We ran r2SCAN with HSE06 band edges on N on O's site in Ba3Zr2O7 (I4/mmm) (site 8g at 0 0.5 0.1) and found that its full width at half maximum of the emission band at 300 K for electron capture at charge 0 is 0.64 eV.
We ran r2SCAN with HSE06 band edges on Si_Sb in BaSb₂O₆ (P-31m, no. 162) (remark: further charges may be stable) and found that its full width at half maximum of the emission band at 300 K for electron capture at charge 0 is 0.86 eV.
When Li_Ca in wollastonite (CaSiO₃) (P-1, no. 2) (Wyck. 2i, x/a = 0.03, y/b = 0.25, z/c = 0.01) is calculated with r2SCAN with HSE06 band edges (remark: further charges may be stable), the full width at half maximum of the emission band at 300 K for electron capture at charge 0 is 0.76 eV.
When C_N in Li₄Ca₂MgSi₂N₆ (C2/m, no. 12) (Wyck. 4i, x/a = 0.38, y/b = 0, z/c = 0.69) is calculated with r2SCAN with HSE06 band edges, the full width at half maximum of the emission band at 300 K for electron capture at charge 0 is 0.60 eV.
We ran HSE06 on La_Hf in ferroelectric orthorhombic HfO₂ and found that its full width at half maximum of the emission band at 300 K for electron capture at charge 0 is 0.81 eV.
When V_Sb in ordered LiBaSb₀.₅As₀.₅ (P-6m2, no. 187) is calculated with r2SCAN+rVV10 with HSE06 band edges (remark: further charges may be stable), the full width at half maximum of the emission band at 300 K for electron capture at charge +2 is 0.31 eV.
When Pbᵢ in PbAs₂O₆ (P-31m, no. 162) is calculated with r2SCAN with HSE06 band edges (remark: further charges may be stable), the luminescence band width at 300 K for capture of a hole by the defect with charge +1 is 0.53 eV.
When O vacancy in Li5NbO5 (C2/m) (site 4i at 0.16 0 0.82) is calculated with r2SCAN with HSE06 band edges (remark: further charges may be stable), the luminescence band width at 300 K for capture of a hole by the defect with charge +1 is 0.72 eV.
We ran r2SCAN with HSE06 band edges on V_Al in Zn₂AlO₂N (Cmc2₁, no. 36) (remark: further charges may be stable) and found that its luminescence band width at 300 K for capture of a hole by the defect with charge -1 is 0.43 eV.
When K_Li in K₂LiGaF₆ (Fm-3m, no. 225) is calculated with r2SCAN with HSE06 band edges (remark: further charges may be stable), the full width at half maximum of the emission band at 300 K for electron capture at charge +1 is 1.05 eV.
When Gaᵢ in berlinite-type GaPO₄ is calculated with r2SCAN with HSE06 band edges (remark: further charges may be stable), the full width at half maximum of the emission band at 300 K for electron capture at charge +3 is 0.77 eV.
When Si_N in CaCN₂ (R-3m, no. 166) is calculated with r2SCAN with HSE06 band edges (remark: further charges may be stable), the full width at half maximum of the emission band at 300 K for electron capture at charge 0 is 0.58 eV.
When Cl_O in CaO₂ (C2/c, no. 15) is calculated with r2SCAN with HSE06 band edges, the full width at half maximum of the emission band at 300 K for electron capture at charge 0 is 0.78 eV.
We ran r2SCAN with HSE06 band edges on N vacancy in Mg2GaPN4 (Pmn21) (site 4b at 0.22 0.81 0.09) (remark: further charges may be stable) and found that its luminescence band width at 300 K for capture of a hole by the defect with charge 0 is 0.54 eV.
We ran r2SCAN with HSE06 band edges on N_Ga in InGa₂N₃ (Cmc2₁, no. 36) and found that its luminescence band width at 300 K for capture of a hole by the defect with charge +1 is 0.49 eV.
When Cr_Al in Y₃Al₅O₁₂ garnet (16a site at (0, 0, 0)) is calculated with HSE06, the full width at half maximum of the emission band at 300 K for electron capture at charge +1 is 0.76 eV.
We ran r2SCAN+rVV10 with HSE06 band edges on C_As in K₂GeAs₂ (Ibam, no. 72) and found that its luminescence band width at 300 K for capture of a hole by the defect with charge -1 is 0.31 eV.
We ran r2SCAN with HSE06 band edges on Li_Zn in Sr₂ZnSi₂O₇ (P-42₁m, no. 113) (remark: further charges may be stable) and found that its full width at half maximum of the emission band at 300 K for electron capture at charge 0 is 0.84 eV.
We ran r2SCAN with HSE06 band edges on Sb_Sn in wurtz-stannite Li₂CdSnS₄ and found that its luminescence band width at 300 K for capture of a hole by the defect with charge 0 is 0.46 eV.
We ran r2SCAN with HSE06 band edges on V_O in ordered Mg₀.₅Cd₀.₅O (R3m, no. 160) (3a site at (0, 0, 0.89)) (remark: further charges may be stable) and found that its full width at half maximum of the emission band at 300 K for electron capture at charge +1 is 0.40 eV.
When V_O in rhombohedral DyOF is calculated with r2SCAN with HSE06 band edges (remark: further charges may be stable), the luminescence band width at 300 K for capture of a hole by the defect with charge +1 is 0.74 eV.
When N_O in Te₂O₃F₂ (P-1, no. 2) (Wyck. 2i, x/a = 0.39, y/b = 0.15, z/c = 0.07) is calculated with r2SCAN+rVV10 with HSE06 band edges (remark: further charges may be stable), the full width at half maximum of the emission band at 300 K for electron capture at charge 0 is 0.67 eV.
We ran r2SCAN with HSE06 band edges on V_N in SrCaNF (R3m, no. 160) (remark: further charges may be stable) and found that its luminescence band width at 300 K for capture of a hole by the defect with charge +1 is 0.44 eV.
When C_As in Ti₂RhIrAs₂ (Pm, no. 6) (Wyckoff site 1b, x = 0.12, y = 0.5, z = 0.88) is calculated with r2SCAN with HSE06 band edges (remark: further charges may be stable), the full width at half maximum of the emission band at 300 K for electron capture at charge 0 is 0.36 eV.
When Zn on Li's site in Li2PdO2 (Immm) is calculated with r2SCAN with HSE06 band edges (remark: further charges may be stable), the luminescence band width at 300 K for capture of a hole by the defect with charge 0 is 0.59 eV.
We ran r2SCAN with HSE06 band edges on S_F in BaZnF₄ (Cmc2₁, no. 36) (4a site at (0, 0.08, 0.55)) (remark: further charges may be stable) and found that its full width at half maximum of the emission band at 300 K for electron capture at charge 0 is 0.67 eV.
When Co_Rh in RhSbS₃ (Pnma, no. 62) is calculated with r2SCAN with HSE06 band edges, the luminescence band width at 300 K for capture of a hole by the defect with charge -1 is 0.28 eV.
We ran HSE06 on Pt on Ti's site in rutile TiO2 (P42/mnm) and found that its full width at half maximum of the emission band at 300 K for electron capture at charge +1 is 0.61 eV.
When N_O in Ca₄Nb₂O₉ (P2₁/c, no. 14) (crystallographic site 4e, x/a = 0.48, y/b = 0.21, z/c = 0.22) is calculated with r2SCAN with HSE06 band edges (remark: further charges may be stable), the full width at half maximum of the emission band at 300 K for electron capture at charge 0 is 0.73 eV.
We ran r2SCAN with HSE06 band edges on N on P's site in β-RuP4 (P-1) (site 2i at 0.27 0.43 0.45) (remark: further charges may be stable) and found that its luminescence band width at 300 K for capture of a hole by the defect with charge -1 is 0.23 eV.
We ran r2SCAN+rVV10 with HSE06 band edges on Mn on Pt's site in 1T-PtS2 (P-3m1) and found that its luminescence band width at 300 K for capture of a hole by the defect with charge -1 is 0.21 eV.
We ran r2SCAN with HSE06 band edges on F_O in monoclinic SrNb₂O₆ (crystallographic site 4e, x/a = 0.25, y/b = 0.14, z/c = 0.37) (remark: further charges may be stable) and found that its luminescence band width at 300 K for capture of a hole by the defect with charge 0 is 0.51 eV.